With r2SCAN+rVV10, we obtain for the Au(001)–SrVO3(110) interface an interfacial work of separation of 0.82 J m⁻², an adhesion energy Wad (capped at twice the metal's surface energy) of 0.82 J m⁻², a contact angle of 114 ° and a film–substrate separation of 2.14 Å.
Calculations on AgCu2PS4(110) grown on Sr2NBr(10-11) with r2SCAN+rVV10 yield an interfacial work of separation of 0.732 J m⁻², a smallest cross-interface atomic separation of 1.86 Å and an interfacial dipole energy of 1.29 eV.
With r2SCAN+rVV10, we obtain for Ho(0001) grown on TiTc(110) an interfacial work of separation of 3.55 J m⁻², a smallest cross-interface atomic separation of 2.87 Å and a contact potential Vc of -1.21 eV.
With r2SCAN+rVV10, we obtain for AlInP2(100) [zincblende (110)] grown on CuInSe2(110) an interfacial work of separation of 1.61 J m⁻², a min. cross-interface atomic distance of 2.24 Å and a dipole at the interface of 0.07 eV.
Calculations on Cmcm TiSi2(010) on Fm-3m HoAs(100) with r2SCAN+rVV10 yield an interfacial work of separation of 1.72 J m⁻², a smallest cross-interface atomic separation of 2.55 Å and a contact potential Vc of -0.35 eV.
With r2SCAN+rVV10, we obtain for Ba2TiO4(10-1) grown on cubic GaN(110) an interfacial work of separation of 1.48 J m⁻², a smallest cross-interface atomic separation of 1.90 Å and an interfacial dipole energy of -2.48 eV.
Calculations on CsF(100) grown on PbSe(100), lattice match 2 with r2SCAN+rVV10 yield an interfacial work of separation of 0.275 J m⁻², a smallest cross-interface atomic separation of 2.45 Å and an interfacial dipole energy of -2.07 eV.
Calculations on WTe2(001) grown on Sn2S3(001) with r2SCAN+rVV10 (remark: this method failed a lab check: work of separation) yield an interfacial work of separation of 0.23 J m⁻².
With r2SCAN+rVV10, we obtain for CaMg2N2(0001) grown on cubic GaN(111)B, lattice match 3 an interfacial work of separation of 2.72 J m⁻², a smallest cross-interface atomic separation of 2.00 Å and an interfacial dipole energy of -2.59 eV.
Calculations on KF(100) grown on K2PaF7(11-1) with r2SCAN+rVV10 yield an interfacial work of separation of 0.313 J m⁻², a smallest cross-interface atomic separation of 2.58 Å and an interfacial dipole energy of -0.840 eV.
With r2SCAN+rVV10, we obtain for NiAl(110) grown on Lu2Ti2O7(110) (remark: this method failed a lab check: work of separation) an interfacial work of separation of 0.852 J m⁻².
Calculations on I41/amd TiO2(112) on Pm-3m SrTiO3(100) with r2SCAN+rVV10 yield an interfacial work of separation of 1.53 J m⁻², a smallest cross-interface atomic separation of 1.84 Å and an interfacial dipole energy of 1.26 eV.
Calculations on Fm-3m NdSe(100) on I-42m Ag2ZnSnS4(001) with r2SCAN+rVV10 (remark: this method failed a lab check: work of separation) yield an interfacial work of separation of 1.57 J m⁻².
Calculations on Cmce Ga(100) on P-3m1 CaI2(0001) with r2SCAN+rVV10 (remark: this method failed a lab check: work of separation) yield an interfacial work of separation of 0.247 J m⁻².
Calculations on RuO2(110) grown on ScAl3(100) with r2SCAN+rVV10 yield an interfacial work of separation of 4.36 J m⁻², a smallest cross-interface atomic separation of 1.80 Å and a contact potential Vc of 1.77 eV.
With r2SCAN+rVV10, we obtain for the Au(111)–CaSnO3(001) interface (remark: this method failed a lab check: a work of adhesion's change between two substrates) an interfacial work of separation of 1.06 J m⁻², an adhesion energy Wad (capped at twice the metal's surface energy) of 1.06 J m⁻² and a contact angle of 98 °.
With r2SCAN+rVV10, we obtain for NiSi(011) grown on Nb5B6(010) an interfacial work of separation of 4.54 J m⁻², a smallest cross-interface atomic separation of 2.21 Å and a contact potential Vc of 0.80 eV.
With r2SCAN+rVV10, we obtain for BaO(100) grown on TeO2(100) an interfacial work of separation of 0.909 J m⁻², a smallest cross-interface atomic separation of 1.90 Å and an interfacial dipole energy of -1.47 eV.
With r2SCAN+rVV10, we obtain for ZrS2(0001) grown on CuSbS2(001) an interfacial work of separation of 0.30 J m⁻², a smallest cross-interface atomic separation of 3.19 Å and an interfacial dipole energy of 1.16 eV.
With r2SCAN+rVV10, we obtain for P3121 Te(10-10) on C2/m SrBi2O4(100) an interfacial work of separation of 0.34 J m⁻², a smallest cross-interface atomic separation of 3.33 Å and an interfacial dipole energy of 0.42 eV.
Calculations on WC(11-20) grown on CaSb2O6(10-11) with r2SCAN+rVV10 (remark: this method failed a lab check: work of separation) yield an interfacial work of separation of 2.53 J m⁻².
With r2SCAN+rVV10, we obtain for P63/mmc PtSn(10-11) on I4/mmm TaNi2(112) an interfacial work of separation of 3.81 J m⁻², a smallest cross-interface atomic separation of 2.55 Å and a contact potential Vc of 0.95 eV.
With r2SCAN+rVV10, we obtain for HoHg(110) grown on TlBiS2(10-14) (remark: this method failed a lab check: work of separation) an interfacial work of separation of 2.10 J m⁻².
With r2SCAN+rVV10, we obtain for Co(0001) on V-ended SrVO3(001) (cubic perovskite structure) (remark: this method failed its lab check) an interfacial work of separation of 1.69 J m⁻², an adhesion energy Wad (capped at twice the metal's surface energy) of 1.69 J m⁻² and a contact angle of 110 °.
With r2SCAN+rVV10, we obtain for ZrIr3(111) grown on MoP(0001) an interfacial work of separation of 5.42 J m⁻², a smallest cross-interface atomic separation of 2.46 Å and a contact potential Vc of 0.552 eV.
With r2SCAN+rVV10, we obtain for Cmcm La3TaO7(110) on Fm-3m CaF2(111) an interfacial work of separation of 0.85 J m⁻², a smallest cross-interface atomic separation of 2.24 Å and an interfacial dipole energy of -1.15 eV.
Calculations on PbF2(111) grown on PbSe(111), lattice match 2 with r2SCAN+rVV10 yield an interfacial work of separation of 0.382 J m⁻², a smallest cross-interface atomic separation of 2.91 Å and an interfacial dipole energy of -0.304 eV.
Calculations on AlN(10-10) grown on SrHBr(001) with r2SCAN+rVV10 yield an interfacial work of separation of 0.388 J m⁻², a smallest cross-interface atomic separation of 2.62 Å and an interfacial dipole energy of 0.712 eV.
Calculations on La2Zr2O7(110) grown on Ba2TiO4(10-1) with r2SCAN+rVV10 yield an interfacial work of separation of 0.99 J m⁻², a smallest cross-interface atomic separation of 2.05 Å and an interfacial dipole energy of 0.76 eV.
With r2SCAN+rVV10, we obtain for TiN(001) on ZrSiO4(100) (zircon structure) (remark: this method failed a lab check: a work of adhesion's change between two substrates) an interfacial work of separation of 0.76 J m⁻², an adhesion energy Wad (capped at twice the metal's surface energy) of 0.76 J m⁻² and a contact angle of 125 °.
With r2SCAN+rVV10, we obtain for the Pb(111)–Ta-terminated Ta2AlC(0001) interface an interfacial work of separation of 2.69 J m⁻², an adhesion energy Wad (capped at twice the metal's surface energy) of 0.93 J m⁻², a contact angle of 0 ° and a film–substrate separation of 2.52 Å.
Calculations on the Ru(0001)–ZnO(10−10) interface with r2SCAN+rVV10 (remark: this method failed a lab check: a work of adhesion's change between two substrates) yield an interfacial work of separation of 1.95 J m⁻², an adhesion energy Wad (capped at twice the metal's surface energy) of 1.95 J m⁻² and a contact angle of 114 °.